r²SCAN+rVV10 gives CsCeSnSe3 [P2_1/m, No. 11] a hole effective mass along b of 23 m_0.
r²SCAN+rVV10 gives C17H12N2O4 [P-1, No. 2] a m_h* (8° from b) of 7.4 m_0 and a hole effective mass m_h* at 20° from the (100) normal of 20 m_0.